r²SCAN predicts that Cs2MnTe2 (Ibam) has a cell volume V of 896.9 Å³ and a number of formula units Z of 4.
PET-OMat-S (machine-learned potential) predicts that In12P6As3Bi2Sb (P1, triclinic) has a cell volume V of 723.4 Å³, a number of atoms in the cell of 24 and a volume per atom of 30.14 Å³.
r²SCAN predicts that Cs2HF (Fm-3m, cubic) has a unit cell volume of 405.6 Å³ and a number of atoms in the cell of 16.
r²SCAN predicts that Mo2Ti2N5 (C2/m, monoclinic) has a unit cell volume (18 atoms) of 184.3 Å³.
r²SCAN predicts that EuBaF5 (C2/c, monoclinic) has a unit cell volume of 434.8 Å³ and a number of atoms in the cell of 28.
r²SCAN predicts that NaF3 (Pnnm, orthorhombic) has a unit cell volume of 101.6 Å³ and a number of atoms in the cell of 8.
r²SCAN gives DyAlB4 (P6/mmm) a conventional cell volume (6 atoms) of 60.36 Å³ and a volume per atom of 10.06 Å³.
PBEsol predicts that Mo8V (I4/mmm, tetragonal) has a volume of the unit cell (Z = 2) of 270.9 Å³.
r²SCAN+rVV10 predicts that ScLiRb2F6 (Fm-3m, cubic) has a unit cell volume (Z = 4) of 560.8 Å³.
SevenNet-l3i5 (machine-learned potential) predicts that Hg2STe (P4/mmm, tetragonal) has a unit-cell volume of 102.8 Å³ and a number of atoms in the cell of 4.
r²SCAN+rVV10 predicts that ScMn2Zn4 (I4/mmm) (remark: not the ground state) has a cell volume of 214.6 Å³ and a number of formula units Z of 2.
r²SCAN gives Al2Pd3Hf3 (P6_3/mcm, hexagonal) a cell volume (16 atoms) of 277.4 Å³.
rev-vdW-DF2 gives WTiS2Se2 (P3m1) a unit cell volume of 117.7 Å³ and a number of formula units Z of 1.
r²SCAN+U predicts that BaMn(TeO3)2 (R-3) has a unit cell volume (hexagonal axes, Z = 3) of 509.4 Å³.
PBE gives ZnMg (Fd-3m, cubic) a unit cell volume of 288.1 Å³ and a number of formula units Z of 8.
MACE-MPA-0 (machine-learned potential) gives Sn3Ag5Co4 (P3m1, trigonal) a conventional cell volume (Z = 1) of 197.4 Å³.
PET-MAD-S 1.6 (machine-learned potential) gives B4AlP3As2 (Imm2) a unit cell volume of 279.7 Å³ and a number of atoms in the cell of 20.
r²SCAN predicts that SnSi6 (C2/m, monoclinic) has a volume of the unit cell of 3379 Å³ and a number of atoms in the cell of 154.
HSE06 predicts that TaMn3Ge2C2 (P3m1) (remark: doubtful) has a unit cell volume of 106.4 Å³ and a number of atoms in the cell of 8.
r²SCAN+U predicts that VTiLiO4 (Imma, orthorhombic) has a volume of the unit cell (Z = 4) of 293.4 Å³ and a volume per atom of 10.48 Å³.
r²SCAN+rVV10 gives Sn2MgCa2Li2Te6 (R3m, rhombohedral) a volume of the unit cell (hexagonal axes, 39 atoms) of 1183 Å³.
r²SCAN predicts that Ta3O7 (I-4m2, tetragonal) has a cell volume (Z = 2) of 272.2 Å³ and a volume per atom of 13.61 Å³.
PET-MAD-S 1.6 (machine-learned potential) predicts that fluorite-type cobalt disilicide has a volume of the conventional unit cell (12 atoms) of 149.7 Å³.
r²SCAN predicts that Ta4Nb5W (Amm2) has a unit cell volume (20 atoms) of 355.6 Å³.
BLYP gives omega-elemental iron a unit cell volume of 37.65 Å³ and a number of atoms in the cell of 3.
MACE-MPA-0 (machine-learned potential) predicts that lanthanum yttriate (P2_1/m, monoclinic) has a unit cell volume of 152.3 Å³ and a number of formula units Z of 2.
WC gives SnSi2O6 (C2, monoclinic) a volume of the conventional unit cell (18 atoms) of 239.6 Å³.
HSEsol gives Zn2Ni3La (P6/mmm, hexagonal) a unit cell volume of 89.57 Å³ and a number of formula units Z of 1.
r²SCAN predicts that Ru8CrAl7O32 (P-1, triclinic) has a volume of the conventional unit cell (48 atoms) of 470.9 Å³ and a volume per atom of 9.810 Å³.
r²SCAN gives NiEr2Sb2 (R3m, rhombohedral) a volume of the conventional unit cell (hexagonal axes, 30 atoms) of 723.3 Å³.
Tersoff (force field) gives Ge3Si (Cm, monoclinic) a cell volume of 526.5 Å³ and a number of formula units Z of 6.
r²SCAN gives ScMn2Co3 (R3m) a cell volume (hexagonal axes, Z = 3) of 244.1 Å³ and a volume per atom of 13.56 Å³.